DFT results

When ZrSSe in C2 is calculated with DFT-PBEsol, the conventional cell volume (24 atoms) is 572.9 Å³.
We ran MACE-MPA-0+D3(BJ) (machine-learned potential) on K2NaGeOF5 in I4mm and found that its volume of the conventional unit cell is 287.7 Å³ and its number of formula units Z is 2.
We ran DFT-r2SCAN on CsRbSn4 in F-43m and found that its volume of the conventional unit cell is 810.5 Å³ and its number of formula units Z is 4.
When Ba2CoTaSe6 in Pnnm is calculated with r²SCAN+rVV10, the cell volume V (20 atoms) is 498.2 Å³.
When CsAu3 in R-3m is calculated with DFT-PBEsol, the unit cell volume (hexagonal axes, Z = 3) is 364.4 Å³ and the volume per atom is 30.37 Å³.
We ran SevenNet-l3i5+D3(BJ) (machine-learned potential) on Zn5S2Se2Te in I-4m2 and found that its volume of the conventional unit cell is 448.7 Å³ and its number of atoms in the cell is 20.
When Ge2BiSbTe6 in Cm is calculated with PET-OMat-S (machine-learned potential), the volume of the conventional unit cell is 637.8 Å³ and the number of atoms in the cell is 20.
We ran SevenNet-l3i5 (machine-learned potential) on LaCo2Si2 in Fmmm and found that its cell volume V (20 atoms) is 323.2 Å³.